DFT results

Compound	Symmetry	Functional	Remark	Result
monoclinic Pd2GeSe6	C2/m, No. 12	SevenNet-0 (machine-learned potential)	doubtful: it includes the strain energy of another functional's geometry	formation energy -0.2 eV atom⁻¹
tetragonal YIrGa5	P4/mmm, No. 123	r²SCAN	-	Y 4d projected DOS at the Fermi level (states/eV per Y atom) 0.29; Ir 5d projected DOS at the Fermi level (states/eV per Ir atom) 0.28; Ga 4s projected DOS at the Fermi level (states/eV per Ga atom) 0.044; Ga 4p projected DOS at the Fermi level (states/eV per Ga atom) 0.19
Y2RhSbO7	Imma	r2SCAN + SOC	-	intrinsic σ/τ along the a axis at 900 K 0.0014 ×10¹⁸ per Ω m s; undoped electrical conductivity over relaxation time along the b axis at 900 K 0.0012 ×10¹⁸ per Ω m s; undoped electrical conductivity over relaxation time along the c axis at 900 K 0.0014 ×10¹⁸ per Ω m s
tetragonal Ba3Sc2Cr2As2O5	I4/mmm, No. 139	r²SCAN	-	largest magnetic moment from the spin density integrated over an atomic sphere 3.19 μB